{"formula": "K2TiNbO6", "sg": "Fm-3m", "xc": "DFT (r2SCAN)", "volume of the unit cell [Å³]": 497.4, "number of atoms in the cell": 40}
{"formula": "MgCuO2", "sg": "I41/amd", "xc": "DFT (r2SCAN)", "volume of the unit cell [Å³]": 151.9, "number of formula units Z": 4}
{"formula": "SnCSi", "sg": "Cm", "xc": "DFT (LDA)", "volume of the unit cell (Z = 4) [Å³]": 192.9}
{"formula": "OsPdSb6", "sg": "C2/m", "xc": "r2SCAN+rVV10", "cell volume [Å³]": 816.3, "number of atoms in the cell": 32, "volume per atom [Å³]": 25.51}
{"formula": "SiC", "sg": "P-3m1", "xc": "hybrid DFT (HSE06)", "unit cell volume [Å³]": 249.4, "number of formula units Z": 12}
{"formula": "ZrSnSi2O8", "sg": "I-4", "xc": "DFT (r2SCAN)", "conventional cell volume (Z = 2) [Å³]": 235.7}
{"formula": "TaNbInC", "sg": "P-3m1", "xc": "DFT (r2SCAN)", "volume of the conventional unit cell (8 atoms) [Å³]": 125.4, "volume per atom [Å³]": 15.67}
{"formula": "CuAlOTe", "sg": "P4/nmm", "xc": "DFT (r2SCAN)", "unit cell volume (8 atoms) [Å³]": 126.6}
{"formula": "tetragonal CsSrCl3", "xc": "DFT (PBEsol)", "conventional cell volume (10 atoms) [Å³]": 342.7}
{"formula": "GeSiO4", "sg": "I-4m2", "xc": "rigid-ion Morse (force field)", "unit-cell volume (12 atoms) [Å³]": 114.9}
{"formula": "Mn2Si", "sg": "I4/mmm", "xc": "DFT (r2SCAN)", "conventional cell volume (Z = 2) [Å³]": 71.88}
{"formula": "NaCuMgSnSe4", "sg": "I-4", "xc": "DFT (r2SCAN)", "cell volume V (16 atoms) [Å³]": 426.3}
{"formula": "LiCu2Zn", "sg": "P4/mmm", "xc": "SevenNet-l3i5 (machine-learned potential)", "volume of the conventional unit cell (Z = 1) [Å³]": 51.04}
{"formula": "RbMgAsS3", "sg": "P21/m", "xc": "r2SCAN+rVV10", "volume of the unit cell (12 atoms) [Å³]": 315.2}
{"formula": "Hf3Ni4Sb4", "sg": "I-42m", "xc": "DFT (r2SCAN)", "unit cell volume (22 atoms) [Å³]": 435.4}
{"formula": "NbPd2Cu", "sg": "P4/mmm", "xc": "HISS", "remark": "doubtful: it relaxed to a cell whose proportions differ from the given one's by over 8%", "cell volume V (4 atoms) [Å³]": 60.89}